Calculated properties

AuAgCd2 (Fm-3m) was studied in r2SCAN+D3(BJ), where its volume of the conventional unit cell (16 atoms) equals 293.1 Å³.
Within r2SCAN+rVV10, SrBa$_{2}$SbN (P4/mmm, no. 123) is found to have a volume of the conventional unit cell of 156.1 Å³ and a number of atoms in the cell of 5.
Within BEEF-vdW, NbNS (Immm) is found to have a volume of the conventional unit cell (Z = 4) of 175.8 Å³.
Ag$_{3}$OI (Pm$\bar{3}$m, no. 221) was studied in GGA-PBEsol, where its volume of the conventional unit cell (5 atoms) equals 93.78 Å³ and its volume per atom equals 18.76 Å³.
Within r²SCAN, Nb$_{2}$Ta$_{2}$C$_{3}$ (C2/m, no. 12) is found to have a volume of the conventional unit cell (Z = 2) of 174.6 Å³.
PbZrF6 (Cmme) was studied in r²SCAN, where its volume of the conventional unit cell (Z = 4) equals 450.5 Å³.
Within HSE, TiCu$_{2}$Au$_{2}$S$_{4}$ (I$\bar{4}$2m, no. 121) is found to have a volume of the conventional unit cell of 354.7 Å³, a number of formula units Z of 2 and a volume per atom of 19.70 Å³.
CaNaBO$_{3}$ (C2/c, no. 15) was studied in GGA-PBEsol, where its volume of the conventional unit cell equals 294.1 Å³ and its number of atoms in the cell equals 24.